r2SCAN+D4 predicts that GaTeBr (Pnnm) has an electron DOS mass of 1.21 m0, a smallest vertical gap to the next band up among states near the conduction band edge of 0.00 eV, an electron effective mass in the lightest direction of 0.22 m0, an electron effective mass in the heaviest direction of 2.33 m0, an interband spacing to the next-higher band at the electron band edge of 0.19 eV and a hole density-of-states effective mass of 1.01 m0.

DFT (r2SCAN) gives Al4P2S3 (Cc) a density ρ of 2.29 g/cm3, an energy relative to competing phases of 9 meV atom⁻¹ and an E_coh per atom of 4.35 eV/atom.

DFT-PBEsol predicts that Li2SrNb2O7 (I4/mmm) (+2% biaxial strain in (001), no Poisson relaxation) has an energy relative to the unstrained structure of 11.57 meV atom⁻¹ and an average in-plane stress (σxx + σyy)/2 (tensile > 0) of 7.722 GPa.

PBE+D3(BJ) gives a 2D form of HfSSe (P3m1) (thickness of 5 layers) a cleaving energy of 0.45 J/m2.

PBE+D3(BJ) gives NiO2 (Cmcm) a D(E) averaged from about 0.2 eV below to about 0.2 eV above EF of 0.593 states/eV per atom.

DFT-PBEsol predicts that InS (P6_3/mmc) has a hole effective mass (harmonic mean over directions) of 0.234 m0.

PBEsol on HSE06 bands + spin-orbit coupling predicts that cristobalite-type BPO4 (I-4) (at 16 GPa) has an orientation-averaged electron mobility at 300 K of 159.9 cm²/(V s) and an in-plane (basal) electron mobility at 300 K of 159.7 cm²/(V s).

BLYP+D3 predicts that GaAl2P2As (I-4m2) has a CBM effective mass of 0.19 m0.

hybrid DFT (HSE06) predicts that AgPtBr5 (P-1) has a computed minimum direct band gap of 1.51 eV.

DFT (r2SCAN) predicts that CaYb4O5 (I4/m) (no spin) has a formation energy of -3.18 eV/atom.

RPBE predicts that TaMoCAs (P3m1) (remark: doubtful: it includes the strain energy of another functional's geometry) has a formation energy of -0.09 eV/atom.

r2SCAN+U gives KLi2MnF6 (P-3) a density ρ of 3.21 g/cm3 and an energy relative to competing phases of 73 meV atom⁻¹.

r2SCAN+rVV10 predicts that La3Sc (Pm-3m) has a formation energy of 0.05 eV/atom.

DFT-PBEsol gives BeTe (F-43m) (+0.8% biaxial strain in the (001) plane) an isotropic shear modulus μ (Hill approximation) of 40.79 GPa, an E_VRH of 99.38 GPa, an energy relative to the unstrained structure of 0.810 meV atom⁻¹, an average in-plane stress (σxx + σyy)/2 (tensile > 0) of 0.858 GPa and a Poisson's ratio (Voigt–Reuss–Hill average) of 0.218.

r2SCAN+rVV10, from the optical spectrum predicts that InTaS2 (P-6m2) has an intraband plasma energy ħω_p of 3.62 eV.

hybrid DFT (HSE06) gives KMn4AsSe3 (Pm) a max. atomic moment of 4.38 Bohr magnetons, a net magnetization of 0.00 T and an energy of the lowest non-ferromagnetic order relative to the ferromagnetic state of -171 meV per magnetic atom.

optB86b-vdW predicts that hexagonal Ge2Sb2Te5 has a formation energy of -0.11 eV/atom. In the lab, it shows a formation enthalpy of -96.16 kJ/mol (layered tetradymite-like, 298 K, silver-saturated, extrapolated from 455-505 K, EMF of galvanic cells).

DFT-PBEsol gives YSc4N5 (I4/m) (-2% biaxial strain in the (110) plane) an energy relative to the unstrained structure of 13.98 meV atom⁻¹ and an average in-plane stress (σxx + σyy)/2 (tensile > 0) of -9.815 GPa.

DFT (r2SCAN) gives Mn2Fe2N (P4/mmm) a formation energy of -0.19 eV/atom.

r2SCAN+U predicts that K2WBr6 (P2_1/c) has a degree of spin polarisation of a current flowing in the best direction of 0.0 %, a largest altermagnetic splitting between spin-up and spin-down bands of 0.00 eV, an average altermagnetic spin splitting of 0.000 eV and an E(lowest non-altermagnetic order) − E(lowest altermagnetic order) of -2.0 meV per magnetic atom.

DFT (r2SCAN) predicts that LuPt2Cu (Fm-3m) has a density ρ of 15.76 g/cm3, an E_coh per atom of 5.67 eV/atom and an electronic density of states at the Fermi level N(EF) of 0.48 per eV per atom.

r2SCAN+U gives FeCrF6 (Fm-3m) a total magnetic moment per atom of 0.25 μB/atom.

r2SCAN+rVV10 predicts that Cs4CdGe3Cl12 (R3m) has a total magnetic moment per atom of 0.00 μB/atom.

TASK gives NaCl-type CaSe a CBM effective mass of 0.40 m0.